First-principles data

| formula | symmetry | theory | result |
|---|---|---|---|
| TaPt2 | I4/mmm | PBEsol | unit cell volume 95.54 Å³; number of formula units Z 2 |
| Mn$_{2}$PtNi$_{9}$ | P$\bar{3}$m1 | PET-OMat-S (machine-learned potential) | unit cell volume (Z = 1) 139.2 Å³ |
| Ag$_{3}$VSSe$_{3}$ | R3m | HSE12s | unit cell volume (hexagonal axes, Z = 3) 727.4 Å³ |
| ScZrGe | Pnma | r2SCAN | unit cell volume 252.6 Å³; number of atoms in the cell 12 |
| Ga$_{2}$AlSb$_{3}$ | P6$_{3}$mc | PBE | unit cell volume (12 atoms) 361.3 Å³; volume per atom 30.11 Å³ |
| Ta$_{2}$WN$_{3}$ | P$\bar{6}$m2 | r2SCAN | unit cell volume 63.43 Å³; number of formula units Z 1 |
| V$_{6}$CrFe$_{2}$ | P$\bar{3}$m1 | r2SCAN | unit cell volume (9 atoms) 113.2 Å³ |
| V$_{3}$Cr$_{4}$W$_{5}$ | Imm2 | r2SCAN | unit cell volume (Z = 2) 330.8 Å³ |
| Pb$_{4}$SSe$_{2}$Te | C2/m | r2SCAN | unit cell volume 480.1 Å³; number of formula units Z 2 |
| Ba$_{5}$(BO$_{3}$)$_{3}$F | Pnma | BLYP | unit cell volume (72 atoms) 1256 Å³; volume per atom 17.44 Å³ |
| UTi$_{4}$C$_{2}$N$_{3}$ | R$\bar{3}$m | r2SCAN | unit cell volume (hexagonal axes, Z = 3) 317.4 Å³ |
| Mg$_{3}$ZnSe$_{2}$Te$_{2}$ | R3m | LDA+U | unit cell volume (hexagonal axes, 24 atoms) 658.0 Å³ |
| KTaS$_{4}$ | P1 | HSE06 | unit cell volume (12 atoms) 370.0 Å³ |
| Ra2ZnF6 | P-3m1 | HSE06 | unit cell volume 141.6 Å³; number of formula units Z 1 |
| VSe$_{4}$ | C2/c | LDA | unit cell volume 851.7 Å³; number of atoms in the cell 40 |
| TiMoN | P4/nmm | optB88-vdW | unit cell volume 72.00 Å³; number of formula units Z 2 |